LaPt2Au3 (P6/mmm) was studied in r²SCAN, where its small-sphere absorption in water over the 400–700 nm range equals 18 μm²/μm³ and its small-sphere absorption in water over the 700–1350 nm range equals 4.2 μm²/μm³.
Within r²SCAN+rVV10, La4SnSbTe2 (P2/m) is found to have a small-sphere absorption in water over the 400–700 nm range of 14 μm²/μm³ and a small-sphere absorption in water over the 700–1350 nm range of 6.0 μm²/μm³.
Within r²SCAN, Re3P4 (C2/m) is found to have a small-sphere absorption in water over the 400–700 nm range of 9.1 μm²/μm³ and a small-sphere absorption in water over the 700–1350 nm range of 4.9 μm²/μm³.
Au5Ga2Ge2 (C2/m) was studied in r²SCAN, where its small-sphere absorption in water over the 400–700 nm range equals 14 μm²/μm³ and its small-sphere absorption in water over the 700–1350 nm range equals 2.9 μm²/μm³.